DFT results

τ-manganese aluminum (P4/mmm, no. 123), Nb-for-Al substitution, doped with 12.5% niobium by HISS → average DOS within approximately ±0.4 eV of the Fermi level 0.281 states/eV per atom, spin polarisation in the vicinity of the Fermi level -12.74 %, total spin magnetic moment of the cell 29.05 μ_B, maximum spin magnetic moment on a single atom 4.137 μ_B
Ca4Pt4Si3Ge (R3) by DFT (LDA) → volume 21 Å³ per atom
NaTl(SeO4)2 (C2/m) by DFT (r2SCAN) → energy above the ground-state hull 0.0 meV per atom, crystal binding energy relative to isolated atoms 3.51 eV/atom, crystal density 4.83 g cm⁻³, formation energy with SOC -0.922 eV/atom
Cd4LaY (F-43m, no. 216) by DFT (r2SCAN) → heat of formation -0.4 eV/atom